Formula & Symmetry & Method & Remark & Result \\
\hline
monoclinic Zr2CrMnFe2 & C2/m, monoclinic & r²SCAN+rVV10 & doubtful; another spin order may be lower & total magnetic moment 4.01 μB per formula unit \\
rhombohedral Bi2Sb2S3 & R-3m, rhombohedral & optB86b-vdW & - & net moment per formula unit 0.00 μB \\